DFT results

r2SCAN meta-GGA gives Y3Fe4Si4 (yttrium iron silicide) [I-43m] a Néel temperature of 671 K, a T_MFA of 828 K, a Weiss constant θ of -262 K, a width of the magnon spectrum of 291 meV and a spin-wave velocity vsw (maximum) of 81 km s⁻¹.
r2SCAN+U predicts that AcCo4O8 (actinium cobalt oxide) [C2/m] has a Néel temperature of 24 K, a T_MFA of 38 K, a Weiss constant θ of 36 K, a width of the magnon spectrum of 30 meV, a spin-wave velocity vsw (maximum) of 2.4 km s⁻¹ and a minimum spin-wave velocity of 0.61 km s⁻¹.
r2SCAN meta-GGA gives PdTiF6 [R-3] a Néel temperature of 25 K, a T_MFA of 33 K, a Weiss constant θ of -40 K, a width of the magnon spectrum of 9.5 meV and a spin-wave velocity vsw (maximum) of 6.1 km s⁻¹.
r2SCAN+U gives AcCrSbO6 [Cc] a Néel temperature of 6.2 K, a T_MFA of 9.9 K, a Weiss constant θ of -2.6 K, a width of the magnon spectrum of 3.3 meV, a spin-wave velocity vsw (maximum) of 1.2 km s⁻¹ and a minimum spin-wave velocity of 0.65 km s⁻¹.
r2SCAN+U gives PaZrMoO6 (protactinium zirconium molybdenum oxide) [P-31c] a Néel temperature of 3.8 K, a T_MFA of 9.9 K, a Weiss constant θ of -3.9 K, a width of the magnon spectrum of 2.0 meV, a spin-wave velocity vsw (maximum) of 0.78 km s⁻¹ and a minimum spin-wave velocity of 0.26 km s⁻¹.
r2SCAN+U gives BiMg2FeO6 (bismuth magnesium iron oxide) [R3] a Néel temperature of 14 K, a T_MFA of 30 K, a Weiss constant θ of -65 K, a width of the magnon spectrum of 5.2 meV, a spin-wave velocity vsw (maximum) of 3.1 km s⁻¹ and a minimum spin-wave velocity of 0.43 km s⁻¹.
r2SCAN meta-GGA gives the Ti-Ir-Au compound Ti2IrAu2 [Cmmm] a Néel temperature of 205 K, a T_MFA of 311 K, a Weiss constant θ of 193 K, a width of the magnon spectrum of 513 meV and a spin-wave velocity vsw (maximum) of 33 km s⁻¹.
r2SCAN+U+rVV10 gives KMnBr2F [P4/mmm] a Néel temperature of 89 K, a T_MFA of 133 K, a Weiss constant θ of -159 K, a width of the magnon spectrum of 14 meV, a spin-wave velocity vsw (maximum) of 7.3 km s⁻¹ and a minimum spin-wave velocity of 3.5 km s⁻¹.
r2SCAN+U gives NiTa2Te2O10 [P-1] a Néel temperature of 11 K, a T_MFA of 16 K, a Weiss constant θ of -14 K, a width of the magnon spectrum of 4.5 meV, a spin-wave velocity vsw (maximum) of 3.0 km s⁻¹ and a minimum spin-wave velocity of 0.93 km s⁻¹.
r2SCAN+U predicts that Cd2Ga3CrO8 (cadmium gallium chromium oxide) [R-3m] has a Néel temperature of 3.2 K, a T_MFA of 5.3 K, a Weiss constant θ of -8.6 K, a width of the magnon spectrum of 1.2 meV, a spin-wave velocity vsw (maximum) of 0.91 km s⁻¹ and a minimum spin-wave velocity of 0.24 km s⁻¹.